First-principles data

formula & space group & system & method & result \\
\hline
CaSc2S4 & Cmcm & - & DFT (r2SCAN) & strongest infrared line 225 cm-1; strongest infrared line's intensity 1435 km/mol; total infrared intensity 5395 km/mol; highest polar longitudinal frequency 407 cm-1 \\
Ru3Co4Ga & P4/mmm & keeping the Fe3Co4Ga lattice & DFT (r2SCAN) & net moment 1.32 μB/atom \\